{"formula": "C6H14O5", "sg": "No. 4", "xc": "r2SCAN+rVV10", "CBM effective mass [m_e]": 3.20}
{"formula": "CsZnP3O9", "sg": "No. 146", "xc": "DFT-r2SCAN", "CBM effective mass [m_e]": 0.52}
{"formula": "Na2TlInO4", "sg": "No. 10", "xc": "DFT-r2SCAN", "CBM effective mass [m_e]": 0.29}
{"formula": "Sr3Ga3Ge2TaO14", "sg": "No. 150", "case": "+1% biaxial strain in the (0001) plane", "xc": "TM", "CBM effective mass [m_e]": 0.40}
{"formula": "PbSO3", "sg": "P21/m", "xc": "LAK", "CBM effective mass [m_e]": 0.69}
{"formula": "Pb2ZrSnO6", "sg": "No. 25", "case": "-1% biaxial strain in the (001) plane", "xc": "DFT-PBEsol", "CBM effective mass [m_e]": 0.34}
{"formula": "KClF2", "sg": "No. 166", "xc": "DFT-r2SCAN", "CBM effective mass [m_e]": 1.35}
{"formula": "CsRhF6", "sg": "No. 148", "xc": "DFT-r2SCAN", "CBM effective mass [m_e]": 34.00}